* HfZr$_{2}$O$_{6}$ in #71: DFT-PBEsol unit cell volume (18 atoms) 193.4 Å³